DFT results

When K₄La₃NpTe₈ [R3̄m, rhombohedral] is calculated with r²SCAN+rVV10, the magnitude of the Np spin magnetic moment with spin-orbit coupling is 3.72 Bohr magnetons and the net spin moment μS from a spin-orbit calculation is 3.88 μB per formula unit.

When δ-Ti₃Hg [Pm3̄m, cubic] is calculated with r2SCAN meta-GGA, the magnitude of the Ti spin magnetic moment with spin-orbit coupling is 1.14 Bohr magnetons and the net spin moment μS from a spin-orbit calculation is 4.15 μB per formula unit.

We ran r²SCAN+rVV10 on Li₂ScNpCl₈ [P2/m, monoclinic] and found that its magnitude of the Np spin magnetic moment with spin-orbit coupling is 3.50 Bohr magnetons and its net spin moment μS from a spin-orbit calculation is 3.87 μB per formula unit.

When Ca₂AlOsO₆ [P2₁/c, monoclinic] is calculated with r2SCAN meta-GGA, the magnitude of the Os spin magnetic moment with spin-orbit coupling is 1.27 Bohr magnetons.

We ran r2SCAN meta-GGA on Y₂Fe₂Ir₃B₄ [Fmmm, orthorhombic] and found that its magnitude of the Fe spin magnetic moment with spin-orbit coupling is 2.29 Bohr magnetons.

We ran r2SCAN meta-GGA on Nb2RhPt9 [P4/mmm] and found that its magnitude of the Rh spin magnetic moment with spin-orbit coupling is 0.58 Bohr magnetons.

When Tl₄Y₃NpSe₈ [R3̄m, rhombohedral] is calculated with r²SCAN+rVV10, the magnitude of the Np spin magnetic moment with spin-orbit coupling is 3.56 Bohr magnetons and the net spin moment μS from a spin-orbit calculation is 3.87 μB per formula unit.

We ran r²SCAN+U on Cr₂P₃TeO₁₂ [Cc, monoclinic] and found that its magnitude of the Cr spin magnetic moment with spin-orbit coupling is 2.36 Bohr magnetons, its magnitude of the Te spin magnetic moment with spin-orbit coupling is 0.19 Bohr magnetons and its net spin moment μS from a spin-orbit calculation is 0.98 μB per formula unit.

When NpNiAsN [P4/nmm, tetragonal] is calculated with r2SCAN meta-GGA, the magnitude of the Np spin magnetic moment with spin-orbit coupling is 2.40 Bohr magnetons and the magnitude of the N spin magnetic moment with spin-orbit coupling is 0.21 Bohr magnetons.

We ran r²SCAN+rVV10 on OsICl₆ [C2/m, monoclinic] and found that its magnitude of the Os spin magnetic moment with spin-orbit coupling is 1.38 Bohr magnetons.

When Tl₃Mn₂ScSe₆ [C2/m, monoclinic] is calculated with r2SCAN meta-GGA, the magnitude of the Mn spin magnetic moment with spin-orbit coupling is 4.07 Bohr magnetons and the net spin moment μS from a spin-orbit calculation is 8.25 μB per formula unit.

We ran r2SCAN meta-GGA on Ti₂Ir₅AlB₂ [P4/mbm, tetragonal] and found that its magnitude of the Ti spin magnetic moment with spin-orbit coupling is 0.35 Bohr magnetons.